Calculated properties

WMgSrBaO<sub>6</sub> (F-43m)
functional: r2SCAN
unit cell volume: 514.4 Å³
number of atoms in the cell: 40
volume per atom: 12.86 Å³

zinc-blende ZnS (F-43m)
functional: PBE+U
volume of the conventional unit cell: 162.4 Å³
number of formula units Z: 4

Ti<sub>4</sub>NaTe<sub>8</sub> (R-3m)
functional: r²SCAN+rVV10
unit-cell volume (hexagonal axes): 1151 Å³
number of formula units Z: 3
volume per atom: 29.51 Å³

Li3Tl3VCl8 (R-3m)
functional: r²SCAN+U+rVV10
volume of the unit cell (hexagonal axes): 1072 Å³
number of atoms in the cell: 45